First-principles data

| Formula | Space group | Case | Theory | ΔE vs. the undeformed cell [meV per atom] | Average in-plane stress (σxx + σyy)/2 (tensile > 0) [GPa] |
|---|---|---|---|---|---|
| Na3MoO3F3 | R3 | -1.5% biaxial strain in the (0001) plane | DFT-r2SCAN | 1.964 | -1.615 |
| CsKAgSb | P21/m | -1.2% biaxial strain in the (001) plane | BEEF-vdW | 0.604 | -0.187 |